First-principles data

Zr15RuO32 in P1
functional: r2SCAN meta-GGA
unit-cell volume (48 atoms): 538.1 Å³

AgCu2Al in P-6m2
functional: DFT-LDA
unit-cell volume (4 atoms): 52.62 Å³
volume per atom: 13.15 Å³